Calculated properties

1. In₄SiS₃ in P2/c: r2SCAN DOS within ~0.4 eV of EF 0.228 states/eV per atom, E − E(I4/mmm ordering) 8.067 meV per atom